compound  symmetry  case  experiment  functional  remark  result
Cl3 Mo1 N1  P-1, #2  -  density = 2.93 g/cm³ (X-ray density)  r2SCAN+rVV10  -  energy above the convex hull 123 meV/atom; E_coh per atom 3.84 eV per atom; ρ 2.93 g/cm³
Na2 O4 Si1 Zn1  Pc, #7  (101)-oriented surface  -  r2SCAN meta-GGA  -  surface formation energy 0.91 J/m²
Br1 Cd1 Sb1 Sr1  R-3m, #166  -  -  HSE06 hybrid DFT  -  calculated Eg 0.99 eV
P-6m2 InSe(0001) on P63/mmc InGaO3(0001)  -  -  -  r2SCAN+rVV10  -  work of separation 0.248 J/m²; d_min (film–substrate) 3.19 Å; interface dipole potential step ΔV -0.322 eV
B15 Ca1 K7 Lu2 O30  R32, #155  -  -  r2SCAN meta-GGA  -  electron effective mass m* 0.64 mₑ
Mn1 Rb1 Sb1  P4/nmm, #129  300 K  -  r2SCAN+rVV10  -  median group velocity of heat-carrying phonons along the direction of lowest thermal conductivity 0.80 km s⁻¹; median τph (heat carriers, lowest-κ direction) 18 ps
Cu2 Mn1 Pd6  C2/m, #12  -  -  r2SCAN meta-GGA  -  d ln M/d ln V 0.37; bulk modulus of elasticity 168 GPa
zinc-blende ZnS  F-43m, #216  sulfur divacancy  -  HSE06 hybrid DFT  -  M_tot (q = +4) 0 μB; M_tot (q = +2) 0 μB; M_tot (q = 0) 0 μB; M_tot (q = -2) 0 μB
Ba3 O6 Pu1  P21/c, #14  -  -  r2SCAN meta-GGA  -  me* (DOS) 22 mₑ; NC (300 K) 2.6e+21 cm^-3; energy difference from the first conduction band to the next with the same spin 0.00 eV; mh* 14 mₑ; density of states effective mass of holes 8.9 mₑ; VB effective density of states at 300 K 6.7e+20 cm^-3
F3 In1 Sn1  Cmc21, #36  -  -  r2SCAN+rVV10  -  energy above the convex hull 116 meV/atom; E_coh per atom 3.91 eV per atom; ρ 5.27 g/cm³; formation energy per atom including spin-orbit coupling -2.147 eV per atom
Al1 B1 Cu2 S4  Aem2, #39  -  -  HSE06 hybrid DFT  -  calculated Eg 2.05 eV
BaS2  C2/c  -  -  r2SCAN+SOC  -  undoped thermopower at 900 K with ∇T along the direction of best electrical conduction -942 uV/K; zero-doping Seebeck coefficient at 900 K in the second most conductive principal direction -752 uV/K; Seebeck coefficient S of the undoped material at 900 K along the principal axis of lowest conductivity 471 uV/K
Al1 Cu1 Hg2 S4  I-4, #82  Cu monovacancy  -  HSE06 hybrid DFT  -  (0/−1) defect level above the top of the valence band 0.05 eV; (0/−1) defect level below the bottom of the conduction band 1.29 eV
Al1 F5 Sn1  Immm, #71  -  -  r2SCAN meta-GGA  -  ρ 3.856 g/cm³; nearest-neighbor distance averaged over all atoms 1.876 Å; length of lattice vector a 3.722 Å; b-axis length 6.818 Å; cell length c 8.170 Å; mean bond length between the Sn site and its 2 nearest neighbours 2.313 Å
Ag4 Ca1 P2  Cmmm, #65  -  -  r2SCAN meta-GGA  -  ΔEf -0.35 eV per atom
Cr1 La1 Mn1 O6  P-31c, #163  -  -  r2SCAN+U  -  Mn quadrupolar coupling constant CQ (absolute value) 1.81 MHz; highest ν_NQR(Mn) 0.542 MHz; Cr-site Vzz -9.41 ×10²¹ V/m²; asymmetry parameter η of the Cr EFG tensor 0.00; Cr quadrupolar coupling constant CQ (absolute value) 34.1 MHz; highest ν_NQR(Cr) 17.1 MHz
Au6 Zn1  P4/mmm, #123  -  -  r2SCAN meta-GGA  -  minimum Au–Au interatomic distance 2.81 Å; minimum gold–zinc bond distance d_min 2.82 Å
C3 Cr2 Sc2  C2/m, #12  -  -  r2SCAN meta-GGA  -  Cr quadrupolar coupling constant CQ (absolute value) 13.6 MHz; highest ν_NQR(Cr) 7.06 MHz
Ti4MnBi2  I4/mcm  -  -  r2SCAN meta-GGA  -  plasma frequency 1.67 eV; square root of the mean-square Fermi velocity 2.45 ×10⁵ m/s; ρ0 × λ 46.5 ×10⁻¹⁶ Ω m²; lowest Drude plasma frequency 1.02 eV; maximum plasma frequency 2.51 eV; resistivity × MFP along the best axis 22.2 ×10⁻¹⁶ Ω m²
B1 Mo1 W2  Cmcm, #63  -  -  r2SCAN meta-GGA  -  small-sphere absorption in water over the 400–700 nm range 10 μm²/μm³; small-sphere absorption in water over the 700–1350 nm range 3.8 μm²/μm³
Ba1 La3 Mn4 O10  Cc, #9  -  -  r2SCAN+U  -  mean atomic volume 14.5 Å³/atom
Ag2 As1 In1 Se4  P1, #1  -  -  r2SCAN+rVV10  -  electron effective mass m* 0.39 mₑ
C10H2Cl4F3NO2  P-1, #2  -  -  r2SCAN+rVV10  -  2p-projected electron count per C site in the occupied bands 2.3; occupied C 2p band center relative to the valence band maximum -5.63 eV; 1s-projected electron count per H site in the occupied bands 0.7; occupied H 1s band center relative to the valence band maximum -5.47 eV; 2p-projected electron count per O site in the occupied bands 4.6; occupied O 2p band center relative to the valence band maximum -3.16 eV
La2Ti2SiO9  C2/m  interstitial H, in the growth that favours it most  -  r2SCAN with HSE06 band edges  further charges may be stable  defect formation energy with EF halfway between the VBM and CBM -0.18 eV
In2 Se2 Te1  I41md, #109  -  -  r2SCAN+rVV10 and r2SCAN  signs depend on the cell's orientation  d15 -8.4 pC/N; d31 -3.9 pC/N; d33 6.5 pC/N
B4 Cr4 Ga1  Immm, #71  (001)-oriented surface  -  RPBE  -  RPBE adsorption energy of H -0.13 eV; RPBE adsorption energy of S -1.48 eV; RPBE adsorption energy of H relative to that of S 1.35 eV
C1 K5 O3 Se3 Tl1  P-1, #2  -  -  r2SCAN meta-GGA  -  minimum carbon–oxygen bond distance d_min 1.29 Å; minimum thallium–selenium bond distance d_min 2.61 Å; minimum potassium–oxygen bond distance d_min 2.70 Å
La2S3  Pnma  -  La2S3 (phase not stated): band gap = 2.91 eV  HSE06 hybrid DFT  -  calculated Eg 1.72 eV
Ti2W2CN  I-4m2  -  -  optPBE-vdW  doubtful: it includes the strain energy of another functional's geometry  ΔEf -0.60 eV per atom
alpha-Hf(HPO4)2·H2O  -  -  -  r2SCAN+rVV10  -  Pugh ratio (K/G) 0.87; longitudinal elastic wave velocity (vl) 4.00 km s⁻¹; transverse sound velocity 2.70 km s⁻¹; mean sound speed 2.94 km s⁻¹; Debye temperature θD 399 K; minimum lattice thermal conductivity κ_min 1.1 W/mK
Y6Sb3AsS2  C2/m  -  -  r2SCAN+rVV10  -  ΔEf -1.75 eV per atom
S4 Ta1 Tl3  I-43m, #217  -  band gap = 2.6 eV  B1WC  -  calculated largest Eg near the Fermi energy 3.332 eV; calculated HOMO-LUMO gap 3.332 eV